First-principles data

1. Sc-Rh-Sn compound ScRhSn4 (space group I4/mcm): r²SCAN C_abs/V of a small sphere in water (400–700 nm) 14 μm²/μm³, C_abs/V of a small sphere in water (700–1350 nm) 5.5 μm²/μm³
2. Y-Zn compound Y2Zn (space group Pnma): r²SCAN C_abs/V of a small sphere in water (400–700 nm) 19 μm²/μm³, C_abs/V of a small sphere in water (700–1350 nm) 4.9 μm²/μm³